Calculated properties

| Compound | Space group | Case | Functional | Remark | Result |
|---|---|---|---|---|---|
| InS | Pnnm | - | HSE06 | - | p-type Fermi surface complexity factor calculated with the HSE06 hybrid functional 2.5; HSE06 hole effective mass along the lightest direction 0.43 m_0; mh* in the heaviest direction (HSE06) 1.49 m_0; min[E_VB1(k) − E_VB2(k)] for the top two valence bands near the VBM (HSE06) 0.40 eV; assured hole complexity factor calculated with the HSE06 hybrid functional 2.4; assured hole DOS mass mdh calculated with the HSE06 hybrid functional 1.36 m_0 |
| Pt(111) on HfO2(111) (baddeleyite structure) | - | - | r2SCAN+rVV10 | - | interfacial distance 1.84 angstrom |
| Zr5Ga3O | P63/mcm | Sn substituting for Zr (17-fold site), 1 in 20 | r2SCAN+SOC | doubtful: it includes the strain energy of another functional's geometry | substitution energy 1.93 eV |
| Ta2NbTe4Se2 | P3m1 | - | HSE06 | - | max. abs. magnetic moment per Nb atom (within atomic spheres) 0.64 μ_B; max. abs. magnetic moment per Ta atom (within atomic spheres) 0.42 μ_B |
| Rh3Sn | Pm-3m | - | r2SCAN | - | electron-phonon resistivity at 300 K 21.5 micro-ohm cm |
| Ca2Al2O5(010) (Ima2)/YAlO3(100) (Pnma) junction | - | - | r2SCAN+rVV10 with HSE06 band edges | - | VBO (Ca2Al2O5 relative to YAlO3) 0.937 eV; CBO (Ca2Al2O5 relative to YAlO3) -1.13 eV |
| W(110)/MoN(10−11) | - | - | r2SCAN+rVV10 | - | W_sep 5.09 J/m2; interfacial work of adhesion (bounded above by 2γ of the metal) 5.09 J/m2; contact angle θ 72 °; interfacial distance 1.99 angstrom |
| ErNiSn | Pnma | - | r2SCAN | - | absorptive part ε2 of the interband dielectric function averaged from 800 to 2500 nm 20 |
| ZnMoN2 | P63mc | - | r2SCAN shifted to the HSE06 gap | - | long-wavelength index of refraction 3.42; high-frequency dielectric constant ε∞ 11.7; n(589 nm) 4.05; birefringence in the long-wavelength limit 0.390; birefringence (λ = 589 nm) 0.688; lowest photon energy with direct absorption coefficient α_dir ≥ 1 μm⁻¹ 2.05 eV |
| monolayer ZrSe2 on Bi(01-12) | - | - | r2SCAN+rVV10 | - | unrelaxed work of separation W_sep 0.387 J/m2; contact work function 4.216 eV |
| Sc2Nb3Si4 | Pnma | - | r2SCAN | - | electronic density of states at the Fermi level N(EF) 0.33 per eV per atom |
| Zn2SnSiN4 | I-4 | - | PET-OMAD-S (machine-learned potential) | - | volume per atom 11.7 A^3/atom |
| Ge7Sn9 | P3m1 | - | r2SCAN | metallic, and in good metals electrons carry most of the heat; the lattice part leaves out scattering by electrons, so may be too high | softest optical mode frequency at q = 0 (negative if unstable) 23.06 cm^-1; c-axis component of the lattice thermal conductivity tensor at 300 K 11.72 W/(m·K) |
| Si1−xGex (x = 0.1875)/Si1−xGex (x = 0.5) heterojunction, strained to Si0.75Ge0.25 (001) | - | - | HSE06 with spin–orbit coupling | - | CBO (Si0.5Ge0.5 relative to Si0.8125Ge0.1875) 0.193 eV; VBO (Si0.8125Ge0.1875 relative to Si0.5Ge0.5) -0.298 eV; calculated band gap Eg of Si0.8125Ge0.1875 1.007 eV; calculated band gap Eg of Si0.5Ge0.5 0.902 eV |
| NiCO4 | P21 | - | r2SCAN+U | - | bulk modulus B 76 GPa |
| GeH2SI2 | Cmc21 | - | HSE06 | - | calculated direct gap Eg^dir 2.11 eV; calculated band-gap energy (incl. SOC) 1.94 eV; calculated minimum vertical band gap in the presence of SOC 2.07 eV |
| tetragonal Bi4Ti3O12 | - | - | r2SCAN | - | relative mass loss Δm/m0 for the first O2 release step 5.1 % |
| RbSbSeO6 | P312 | - | r2SCAN | - | mean Bader effective charge QB of Rb 0.91 e; mean Bader effective charge QB of Sb 3.03 e; mean Bader effective charge QB of Se 2.86 e; mean Bader effective charge QB of O -1.13 e |
| P | R-3m | - | HSE06 | - | calculated energy band gap of an isolated layer 2.70 eV |
| Ba2Cu2ZrS5 | C2/m | - | r2SCAN | - | elastic tensor component C44 30.3 GPa; elastic tensor component C55 36.1 GPa; elastic tensor component C66 42.4 GPa; elastic tensor component C15 2.1 GPa; elastic tensor component C25 1.2 GPa; elastic tensor component C35 -4.1 GPa |
| Ba2SrCaSe4 | P2/m | - | r2SCAN+rVV10 | - | average electron effective mass 0.45 m_0 |
| Ca2Al2Sn2O9 | Pbcn | tin on the calcium site | HSE06 | further charges may be stable | (2+/0) charge transition level above the VBM 2.97 eV; (2+/0) charge transition level below the CBM 1.87 eV |
| Tl2U3TaO12 | P-1 | - | r2SCAN+U | - | average electron effective mass 36.00 m_0 |
| ZrS2 on ZrSSe | - | - | r2SCAN+rVV10 | - | interlayer binding energy 13.71 meV/Å^2; interlayer distance 3.351 angstrom; interfacial dipole shift 0.013 eV |
| CaCo2Ge2 | I4/mmm | - | r2SCAN | - | ΔHf -0.40 eV per atom |
| Ca3Ni2PdPt6 | R-3m | - | r2SCAN | - | net magnetic moment μ 0.00 μ_B/atom |
| Ba4Ir2O9 | P-3m1 | - | r2SCAN | - | mean Bader effective charge QB of Ba 1.58 e; mean Bader effective charge QB of Ir 1.99 e; mean Bader effective charge QB of O -1.14 e |
| Rb2Ni(H2P2O7)2·2H2O | P-1 | - | r2SCAN+U | - | number of 3p electrons per phosphorus atom in filled states 1.1; normalized first moment of the occupied P 3p projected density of states about the VBM -5.48 eV; number of 2p electrons per oxygen atom in filled states 5.0; normalized first moment of the occupied O 2p projected density of states about the VBM -3.16 eV |
| Sc2AsTe | P63/mmc | pair: As Te | PET-MAD, in a cluster expansion on structures that the potential relaxed and DFT didn't | or higher | T for full site disorder (MLIP-based CE) 4000 K |
| Y3MnCo8 | R3m | - | r2SCAN | - | net magnetic moment μ 1.19 μ_B/atom |
| SrAl2(P2O7)2 | P-1 | conduction electrons | r2SCAN with spin–orbit coupling | - | largest ratio of power factor to scattering time at 300 K 3.3 ×10¹⁰ W/(m K² s); largest ratio of power factor to scattering time at 600 K 8.7 ×10¹⁰ W/(m K² s); largest ratio of power factor to scattering time at 900 K 15 ×10¹⁰ W/(m K² s) |
| Ag9In2Sn | P4/mmm | - | r2SCAN | - | calculated energy band gap 0.00 eV |